Simulation summary

Pb2SeTe in I41/amd, (100) surface, 9.4 Å film
functional: r²SCAN
VBM depth below vacuum: 4.55 eV

monoclinic Na2Mn(NH2)4(100) surface in P21/c, No. 14, outermost layer 2 H, subsurface a half-occupied layer of H, a half-occupied layer of N, N, a half-occupied layer of H and NaMn, from the bulk band edges
functional: HSE
VBM depth below vacuum: 4.69 eV

hexagonal NaGeP(11-20) surface in P63mc, No. 186, 10.9 Å film
functional: HISS
VBM depth below vacuum: 4.14 eV

orthorhombic ZnSe2O5(110) surface in Pbcn, No. 60, outermost layer O, subsurface Zn, from the bulk band edges
functional: HSE
VBM depth below vacuum: 7.46 eV

Cd5TeS4 in I-4m2, (1110) surface, ending in Cd5TeS4 over Cd5TeS4, from the bulk band edges
functional: r²SCAN+rVV10
VBM depth below vacuum: 5.68 eV

rhombohedral Mg3In2Se6(11-20) surface in R3, No. 146, outermost layer MgSe, subsurface Mg2Se2, from the bulk band edges
functional: HSE
VBM depth below vacuum: 6.20 eV

orthorhombic CsCaI3 in Pnma, (100) surface, ending in 2 I over Cs, from the bulk band edges
functional: HSE
VBM depth below vacuum: 7.39 eV

tetragonal LiYS2(110) surface in I41/amd, No. 141, 9.5 Å film
functional: HISS
VBM depth below vacuum: 5.68 eV

cubic ZnMo2O4(110) surface in Fd-3m, No. 227, outermost layer a half-occupied layer of MoO2, subsurface ZnMoO2, MoO2 and ZnMoO2, from the bulk band edges
functional: HSE
VBM depth below vacuum: 4.53 eV

KMnF4·H2O in C2/c, (10-1) surface, ending in H over HO, from the bulk band edges
functional: r²SCAN+U
VBM depth below vacuum: 6.48 eV

triclinic Y4MgV3O12(001) surface in P-1, No. 2, outermost layer 1.5 O (out of 2 O), subsurface MgV, from the bulk band edges
functional: r²SCAN+U
VBM depth below vacuum: 4.22 eV

monoclinic In2Se5(11-2) surface in C2/m, No. 12, outermost layer Se, subsurface In, from the bulk band edges
functional: HSE
VBM depth below vacuum: 5.80 eV